Calculated properties

Calculations on BaSrMo2O8 (I-4m2, #119) with WC yield a unit cell volume (24 atoms) of 428.4 Å³ and a volume per atom of 17.85 Å³. With MACE-MPA-0+D3(BJ) (machine-learned potential), we obtain for MoSSe (P-6m2, #187) a unit cell volume of 113.7 Å³ and a number of atoms in the cell of 6. Calculations on Ba5Cr5O14 (P-3m1) with r²SCAN+U yield a unit cell volume of 340.6 Å³, a number of atoms in the cell of 24 and a volume per atom of 14.19 Å³. With DFT (r2SCAN), we obtain for Ni3Pd3AgBi (Amm2, #38) a unit cell volume of 235.5 Å³, a number of formula units Z of 2 and a volume per atom of 14.72 Å³. Calculations on In3Al2BP6 (P3m1, #156) with optPBE-vdW yield a unit cell volume (12 atoms) of 267.5 Å³ and a volume per atom of 22.29 Å³. With DFT (r2SCAN), we obtain for Hf2Nb2NiPd (P4mm, #99) a unit cell volume (Z = 1) of 104.5 Å³. Calculations on wurtzite GaSb (P63mc) with r²SCAN+D3(BJ) yield a unit cell volume of 113.4 Å³ and a number of atoms in the cell of 4. Calculations on ZrTiGe (P4/nmm) with r²SCAN+D3(BJ) yield a unit cell volume of 107.0 Å³ and a number of atoms in the cell of 6. Calculations on CdI2-type RhTe2 with r²SCAN+D4 yield a unit cell volume (3 atoms) of 72.15 Å³ and a volume per atom of 24.05 Å³. Calculations on NbMoMn3P5 (R3m, #160) with r²SCAN+rVV10 yield a unit cell volume (hexagonal axes, Z = 3) of 429.9 Å³ and a volume per atom of 14.33 Å³. Calculations on Mo2Ru (P4/mmm, #123) with DFT (PBEsol) yield a unit cell volume of 88.88 Å³ and a number of formula units Z of 2. With MS-B86bl, we obtain for NaKHgTe (F-43m, #216) a unit cell volume (Z = 4) of 541.2 Å³. Calculations on Cu5In2Al3O10 (Cmcm, #63) with hybrid DFT (HSE06) yield a unit cell volume of 912.8 Å³ and a number of atoms in the cell of 80. With DFT (PBEsol), we obtain for Ba4As3 (I-43d, #220) a unit cell volume of 961.6 Å³ and a number of formula units Z of 4. Calculations on CaB2Te4 (I4/m, #87) with DFT (r2SCAN) yield a unit cell volume (Z = 2) of 398.5 Å³. With PET-OMat-S (machine-learned potential), we obtain for TiSi3Ge4 (P-43m, #215) a unit cell volume of 185.2 Å³ and a number of formula units Z of 1. With hybrid DFT (HSE06), we obtain for CoNi2Cu (P4/mmm, #123) a unit cell volume of 44.93 Å³, a number of atoms in the cell of 4 and a volume per atom of 11.23 Å³. With DFT (PBEsol), we obtain for WNb (Cmme, #67) a unit cell volume (Z = 4) of 131.6 Å³. With r²SCAN+SOC, we obtain for YGe2 (I4_1/amd, #141) a unit cell volume of 259.6 Å³ and a number of formula units Z of 4. Calculations on Zn2SSe (P-4m2, #115) with PET-OMat-S (machine-learned potential) yield a unit cell volume of 87.46 Å³ and a number of formula units Z of 1. With DFT (r2SCAN), we obtain for Ta6CuPd3 (Amm2) a unit cell volume of 329.4 Å³ and a number of atoms in the cell of 20. With DFT (r2SCAN), we obtain for Dy2Ni9Ga8 (R-3m, #166) a unit cell volume (hexagonal axes) of 780.3 Å³, a number of atoms in the cell of 57 and a volume per atom of 13.69 Å³. Calculations on BaHfZrOs3PdAl2 (Pmmn, #59) with DFT (PBEsol) yield a unit cell volume of 348.1 Å³ and a number of formula units Z of 2. With SG4, we obtain for HfTaGe4 (C2/m, #12) a unit cell volume (12 atoms) of 199.7 Å³ and a volume per atom of 16.64 Å³. With PBE+rVV10L, we obtain for BN (Fmm2, #42) a unit cell volume (8 atoms) of 74.85 Å³. With rVV10, we obtain for SnCdO2 (Cm, #8) a unit cell volume (Z = 4) of 265.9 Å³. Calculations on Sc5Co4Pd (P4/mmm, #123) with N12 yield a unit cell volume (10 atoms) of 151.2 Å³. Calculations on Y3BiOF10 (Pm, #6) with DFT (r2SCAN) yield a unit cell volume (15 atoms) of 194.4 Å³. Calculations on Mo2SeTe3 (Pm, #6) with r²SCAN+D3(BJ) yield a unit cell volume (6 atoms) of 149.5 Å³ and a volume per atom of 24.92 Å³. With DFT (r2SCAN), we obtain for MgAl2TiN4 (Pc, #7) a unit cell volume of 181.3 Å³ and a number of atoms in the cell of 16. With PET-OMat-S (machine-learned potential), we obtain for Heusler MnNi2Al a unit cell volume (16 atoms) of 192.7 Å³. Calculations on Hf5Si3 (P6_3/mcm, #193) with DFT (r2SCAN) yield a unit cell volume (16 atoms) of 293.0 Å³.